DFT results

- Li2MgHfO4 (No. 119): r2SCAN energy separation between the two highest valence bands 0.47 eV
- FeNi4Pd (No. 12): r2SCAN Js 1.06 T, Fermi-level spin polarization -59 %
- SrAgAu2Ga2 (No. 164): r2SCAN C11 140 GPa, C12 68.0 GPa, C13 46.8 GPa, C33 83.8 GPa, C44 26.2 GPa, C14 8.0 GPa
- BaPd2In2 (No. 139): r2SCAN Drude plasma frequency 4.27 eV, vF,rms 6.02 ×10⁵ m/s, ρ0λ product 16.8 ×10⁻¹⁶ Ω m², lowest Drude plasma frequency 1.88 eV, largest intraband plasma frequency 5.06 eV, figure of merit ρλ along the optimal transport axis 12.1 ×10⁻¹⁶ Ω m²
- 4H-SiC covered by amorphous SnxZr1−xO2 (x = 0.6): r2SCAN (remark: a learned potential made the glass) density of the insulating layer 5.544 g/cm³, electronic contribution to the insulator's dielectric constant 3.980
- cesium aluminate (No. 227): AFQMC on cohesion (against r2SCAN) AFQMC correction to the cohesive energy 0.04 eV per atom
- Pd7Cu (Fm-3m): GFN1-xTB (tight binding) (remark: without LO-TO splitting) highest-frequency Γ mode without LO–TO splitting 202 1/cm
- CaBiO3 (No. 62): r2SCAN zz component of the Ca electric-field-gradient tensor in its principal axis system 3.44 ×10²¹ V/m², EFG asymmetry parameter η at the Ca site 0.48, absolute value of eQV_zz/h at the calcium nucleus 3.39 MHz, Ca NQR frequency ν_NQR (highest line) 0.710 MHz, zz component of the Bi electric-field-gradient tensor in its principal axis system -26.4 ×10²¹ V/m², EFG asymmetry parameter η at the Bi site 0.84
- Ti4Mo2Al3C3 (No. 15): r2SCAN C 2p orbital occupancy per atom 3.2, centre of gravity of the occupied C 2p states with respect to the Fermi energy -4.33 eV
- Y3Rh4B4C3 (No. 139): r2SCAN K0 192 GPa
- YTi6Sn4 (No. 166): r2SCAN Js 0.34 T, Fermi-level spin polarization -46 %
- La2Sc3P4As (No. 44), +0.8% biaxial strain in the (010) plane: CHGNet 0.3.0 (machine-learned potential) frequency of the lowest Γ-point optical mode (negative values denote imaginary frequencies) 42.85 1/cm
- CaPtCuGa2 (No. 119): r2SCAN Cu–Ga nearest-neighbor distance 2.47 Å, Pt–Ga nearest-neighbor distance 2.47 Å, Ca–Ga nearest-neighbor distance 3.23 Å
- AgMnIn4S8 (No. 160): r2SCAN+SOC MAE per unit volume 0.037 MJ/m³, magnetocrystalline anisotropy (MCA) 0.071 meV per magnetic atom, spin-only saturation magnetization μ₀M_s 0.15 T
- Co8Pd (No. 139): r2SCAN+SOC spin-only saturation magnetization μ₀M_s 1.75 T
- Ba2ZrS2Te2 (I4/mmm): r2SCAN-L (remark: doubtful: it includes the strain energy of another functional's geometry) formation energy per atom -1.97 eV per atom